Calculated properties

PET-OMat-S (machine-learned potential) predicts that wurtzite-stannite Cu2CdGeS4 (Pmn21) has a highest zone-center phonon frequency of the computed cell of 366.0 cm⁻¹. hybrid DFT (HSE06) predicts that WHgZnO4 (Cc) has a highest zone-center phonon frequency of the computed cell of 937.9 cm⁻¹ and an energy of mixing ΔE_mix (reference states: Zn2WO4 and Hg2WO4, both in space group C2/c) of -98.94 meV atom⁻¹. DFT (r2SCAN) gives GaAl3Pt4Ge4 (P-43m) a highest zone-center phonon frequency of the computed cell of 270.1 cm⁻¹ and an energy of mixing ΔE_mix (reference states: PtGaGe and PtAlGe, both in space group F-43m) of -0.966 meV atom⁻¹. MACE-MPA-0 (machine-learned potential) gives TaNbGe (Fmmm) a highest zone-center phonon frequency of the computed cell of 252.4 cm⁻¹. DFT (r2SCAN) predicts that Au3KCs2Br6 (C2/m) has a highest zone-center phonon frequency of the computed cell of 246.6 cm⁻¹ and an energy of mixing ΔE_mix (reference states: KAuBr2 and CsAuBr2, both in space group R-3m) of 1.557 meV atom⁻¹. DFT-PBEsol gives Sn3In5Ni4 (P-43m) a highest zone-center phonon frequency of the computed cell of 199.9 cm⁻¹, a Poisson's ratio (Voigt–Reuss–Hill average) of 0.304, an isotropic aggregate VP of 4.295 km s⁻¹, a polycrystalline shear wave velocity of 2.278 km s⁻¹ and a Debye temperature ΘD from the average sound velocity of 283.0 K. DFT-PBEsol gives FeLaSi3 (Fmm2) a highest zone-center phonon frequency of the computed cell of 395.5 cm⁻¹. PET-OMat-S (machine-learned potential) predicts that Ni2PtFeB2 (Fmm2) has a highest zone-center phonon frequency of the computed cell of 542.7 cm⁻¹. MACE-MPA-0 (machine-learned potential) gives TiZrK2O6 (Cm) (superlattice with a 1 + 1 repeat) a highest zone-center phonon frequency of the computed cell of 929.2 cm⁻¹. PET-OMAD-S (machine-learned potential) predicts that Pt2VTa (P4/mmm) has a highest zone-center phonon frequency of the computed cell of 250.6 cm⁻¹ and an energy of mixing ΔE_mix (reference states: VPt and TaPt, both in space group P4/mmm) of -11.47 meV atom⁻¹. DFT (r2SCAN) gives Ag2GeTe2S (Cmc2_1) a highest zone-center phonon frequency of the computed cell of 313.7 cm⁻¹ and an energy of mixing ΔE_mix (reference states: Ag2GeS3 and Ag2GeTe3, both in space group Cmc21) of 33.3 meV atom⁻¹. optB88-vdW gives BiGa2Sb (P-4m2) (remark: doubtful: the pseudopotential, basis or grid may have caused an error) a highest zone-center phonon frequency of the computed cell of 196.2 cm⁻¹.